First-principles data

arsenopyrite-type FeAsSe was studied in r2SCAN, where its 46 component of the elastic stiffness tensor in Voigt notation equals -21.1 GPa.
Within r2SCAN, the Y-Ir-Sn compound YIrSn2 in Cmcm, no. 63 is found to have a 11 component of the elastic stiffness tensor in Voigt notation of 191 GPa, a 12 component of the elastic stiffness tensor in Voigt notation of 64.9 GPa, a 13 component of the elastic stiffness tensor in Voigt notation of 114 GPa, a 22 component of the elastic stiffness tensor in Voigt notation of 134 GPa, a 23 component of the elastic stiffness tensor in Voigt notation of 80.2 GPa and a 33 component of the elastic stiffness tensor in Voigt notation of 134 GPa.
Within r2SCAN, LaSc2Ga2 in I4/mmm is found to have a 11 component of the elastic stiffness tensor in Voigt notation of 90.0 GPa, a 12 component of the elastic stiffness tensor in Voigt notation of 55.0 GPa, a 13 component of the elastic stiffness tensor in Voigt notation of 46.5 GPa, a 33 component of the elastic stiffness tensor in Voigt notation of 121 GPa, a 44 component of the elastic stiffness tensor in Voigt notation of 45.5 GPa and a 66 component of the elastic stiffness tensor in Voigt notation of 59.1 GPa.
MnP-type platinum monogermanide in Pnma, no. 62 was studied in r2SCAN, where its 44 component of the elastic stiffness tensor in Voigt notation equals 75.2 GPa, its 55 component of the elastic stiffness tensor in Voigt notation equals 85.2 GPa and its 66 component of the elastic stiffness tensor in Voigt notation equals 57.4 GPa.
Ti9In3O2 in C2 was studied in r2SCAN (remark: elastically unstable), where its 11 component of the elastic stiffness tensor in Voigt notation equals 205 GPa, its 12 component of the elastic stiffness tensor in Voigt notation equals 85.1 GPa, its 13 component of the elastic stiffness tensor in Voigt notation equals 93.7 GPa, its 22 component of the elastic stiffness tensor in Voigt notation equals 247 GPa, its 23 component of the elastic stiffness tensor in Voigt notation equals 57.6 GPa and its 33 component of the elastic stiffness tensor in Voigt notation equals 234 GPa.
tungsten(VI) oxide in P212121, no. 19 was studied in r2SCAN, where its 11 component of the elastic stiffness tensor in Voigt notation equals 84.6 GPa, its 12 component of the elastic stiffness tensor in Voigt notation equals -7.7 GPa, its 13 component of the elastic stiffness tensor in Voigt notation equals 2.5 GPa, its 22 component of the elastic stiffness tensor in Voigt notation equals 151 GPa, its 23 component of the elastic stiffness tensor in Voigt notation equals 44.2 GPa and its 33 component of the elastic stiffness tensor in Voigt notation equals 94.6 GPa.
Within r2SCAN, LaPt3Sn in P4mm is found to have a 11 component of the elastic stiffness tensor in Voigt notation of 174 GPa, a 12 component of the elastic stiffness tensor in Voigt notation of 82.1 GPa, a 13 component of the elastic stiffness tensor in Voigt notation of 90.0 GPa, a 33 component of the elastic stiffness tensor in Voigt notation of 186 GPa, a 44 component of the elastic stiffness tensor in Voigt notation of 44.5 GPa and a 66 component of the elastic stiffness tensor in Voigt notation of 53.5 GPa.
Within r²SCAN+rVV10, C14H24Cu2O18 in P-1 is found to have a 44 component of the elastic stiffness tensor in Voigt notation of 13.1 GPa, a 55 component of the elastic stiffness tensor in Voigt notation of 14.6 GPa, a 66 component of the elastic stiffness tensor in Voigt notation of 8.5 GPa, a 14 component of the elastic stiffness tensor in Voigt notation of -1.2 GPa, a 15 component of the elastic stiffness tensor in Voigt notation of -2.3 GPa and a 16 component of the elastic stiffness tensor in Voigt notation of -3.0 GPa.